- alpha-Fe₂O₃ (No. 167): r2SCAN+rVV10 ΔEf -1.73 eV per atom [observed: formation enthalpy = -824.2 kJ/mol]
- La2GaSi2 (C2/m): r2SCAN real relative permittivity (n² − k²) at 633 nm 4.4, ε″(633 nm) 19
- chalcopyrite AgGaSe2 (I-42d): r2SCAN phonon-induced slope of Eg(T) at 300 K without thermal expansion -0.01 meV/K, electron-phonon zero-point renormalization of the band gap (fixed lattice) -36 meV, phonon-induced band gap shift at 300 K (fixed lattice, including zero-point motion) -24 meV
- HfSb₂ (No. 140): PBEsol (remark: without LO-TO splitting) highest Γ-point phonon frequency 204 cm⁻¹
- Fr2LiAsO4 (Cmc21): r2SCAN shifted to the HSE06 gap static refractive index n(0) 1.71, electronic dielectric constant 2.94, RI at 589 nm 1.73, Δn (long-wavelength limit) 0.006, double refraction for 589 nm light 0.006, Abbe no. 52
- NbTe₃ (No. 63): r2SCAN+rVV10 stiffness coefficient c11 117 GPa, stiffness coefficient c12 9.3 GPa, stiffness coefficient c13 28.6 GPa, stiffness coefficient c22 52.5 GPa, stiffness coefficient c23 21.5 GPa, stiffness coefficient c33 146 GPa
- Sc₆Sn₂O (No. 225): r2SCAN bulk elastic modulus 85 GPa
- AlAs0.25Sb0.75/GaSb on AlAs0.25Sb0.75(110): HSE06+SOC conduction band offset ΔEc (positive if lower in AlAs₀.₂₅Sb₀.₇₅) -0.147 eV, valence band offset ΔEv (positive if lower in GaSb) -0.663 eV, computed energy gap of AlAs₀.₂₅Sb₀.₇₅ 1.48 eV, computed energy gap of GaSb 0.668 eV
- Cs₂HgClBr₃ (No. 71), -0.5% equibiaxial strain in (100): PBEsol energy relative to the unstrained structure 0.198 meV atom⁻¹, mean in-plane normal stress in the tension-positive convention -0.172 GPa
- Ag2HgGeSeS3 (Cm): r2SCAN bulk elastic modulus 53 GPa
- ordered Mg₀.₈Cd₀.₂S (No. 119), H interstitial, growth conditions most conducive to defect formation: r2SCAN with HSE06 band edges formation energy at the VBM for charge state +1 -0.17 eV, formation energy at the VBM for charge state -1 4.36 eV
- PdGeTe₄ (No. 36): r2SCAN+rVV10 average volume per atom 28.4 Å³/atom
- NiTi₃S₆ (No. 163), neutral vacant Ti site, Wyck. 2b, frac. coords. 0 0 0, Ti-rich environment: r2SCAN ΔEf without atomic relaxation 5.15 eV
- Mg₃In₂Si₃ (No. 71): SG4 ΔEf 0.01 eV per atom
- Sr₂Pt₃AuAs₄ (No. 115): r2SCAN electron occupation of the 5d subshell per platinum atom 9.0, occupied Pt 5d band center relative to the Fermi level -3.55 eV, electron occupation of the 5d subshell per gold atom 9.7, occupied Au 5d band center relative to the Fermi level -4.82 eV, electron occupation of the 4s subshell per arsenic atom 1.8, occupied As 4s band center relative to the Fermi level -11.41 eV
- hexagonal antiperovskite Ba₃BiN: AMSET without the carriers' screening of phonons (r2SCAN's bands fitted to HSE06's, with spin-orbit coupling) p-type carrier mobility at 600 K computed with AMSET 27 cm²/Vs, (S²σ)_max for hole doping (AMSET, T = 600 K) 4.5 μW/(cm K²), S (AMSET, p = 10¹⁹ cm⁻³, T = 600 K) 274 μV/K, ZT_max (p-type, T = 600 K, κph assumed) 0.22, AMSET-calculated p-type mobility at 600 K along the axis with the second-highest mobility 32 cm²/Vs, intrinsic hole–polar-phonon scattering rate at 600 K 186.4 per ps
- Nb₅B₆ (No. 65): r2SCAN product of resistivity and electron mean free path along the least favourable axis 14.5 ×10⁻¹⁶ Ω m²
- Zr₂Co₂Ag (No. 71), +1.5% equibiaxial strain in (001): PBEsol lowest zone-center optical phonon frequency (negative if imaginary) 110.2 cm⁻¹
- ordered Ti₂CTe₀.₅Se₀.₅ (No. 187): N12 average volume per atom 13.5 Å³/atom
- Ti₃RhC (No. 63): r2SCAN ε2^inter(3 eV) 17, ε2^inter(5 eV) 9.6
- double perovskite Ba₂YSbO₆ (No. 225): r2SCAN main component Vzz of the EFG tensor at Ba 0.00 ×10²¹ V/m², main component Vzz of the EFG tensor at Y 0.00 ×10²¹ V/m², main component Vzz of the EFG tensor at Sb 0.00 ×10²¹ V/m², main component Vzz of the EFG tensor at O 6.52 ×10²¹ V/m², electric field gradient asymmetry η at the oxygen nucleus 0.00, unsigned quadrupole coupling constant (QCC) of O 4.04 MHz
- Hf₂Cu₂Ga (No. 127): r2SCAN spectral reflectance R(λ) at 450 nm 53 %, spectral reflectance R(λ) at 550 nm 54 %, spectral reflectance R(λ) at 633 nm 55 %, spectral reflectance R(λ) at 650 nm 55 %
- Mg₂GaPN₄ (No. 31): r2SCAN (remark: signs depend on the cell's orientation) purely electronic Pockels coefficient r13 -0.13 pm/V, purely electronic Pockels coefficient r33 0.37 pm/V, purely electronic Pockels coefficient r51 -0.14 pm/V, purely electronic Pockels coefficient r23 -0.39 pm/V, purely electronic Pockels coefficient r42 -0.37 pm/V
- In₅Te (No. 65): r2SCAN spectral reflectance R(λ) at 450 nm 77 %, spectral reflectance R(λ) at 550 nm 78 %, spectral reflectance R(λ) at 633 nm 77 %, spectral reflectance R(λ) at 650 nm 77 %
- pseudowollastonite-type SrSiO₃, T = 600 K: r2SCAN phononic part of the thermal conductivity for heat flow along the crystallographic a axis 1.5 W/(m·K), lattice contribution to the b-axis thermal conductivity 1.5 W/(m·K), c-axis lattice thermal conductivity 1.9 W/(m·K)
- Cu2HgSiSe4 (I-42m), -1.5% biaxial strain in the (001) plane: HSE06 lowest zone-center optical phonon frequency (negative if imaginary) 38.28 cm⁻¹
- Ca₃Ti₃Cu₄ (No. 38): r2SCAN ΔEf -0.05 eV per atom
- Ca₃Co₂Ga₉ (No. 71): r2SCAN net spin moment 0.00 Bohr magnetons per atom
- alpha-Sr₂CrO₄: r2SCAN, with independent particles thin-film extinction coefficient (k) at λ = 248 nm 0.64, film n at 248 nm 1.86
- BiMg2O2(PO4) (Pnma): r2SCAN mean Bi on-site force constant 257 N/m, mean Mg on-site force constant 177 N/m, mean P on-site force constant 1013 N/m, mean O on-site force constant 293 N/m
- Sc₂In (No. 139): r2SCAN ΔEf -0.39 eV per atom
- Y₆AlBi₂ (No. 189): r2SCAN+rVV10 (remark: metallic, and in good metals electrons carry most of the heat) K/G 1.77, longitudinal wave speed cL 4.11 km/s, transverse speed of sound 2.34 km/s, mean sound speed 2.60 km/s, Debye temperature 251 K, amorphous limit of the lattice thermal conductivity 0.52 W/(m·K)